Task: estimate the DFT-r2SCAN result for HfIrZn (space group Cmcm).
Answer: magnetic moment per formula unit 0.00 μB

Q: What does DFT-r2SCAN give for Mn4Co3 (space group R-3)?
A: The magnetic moment per formula unit is 13.07 μB.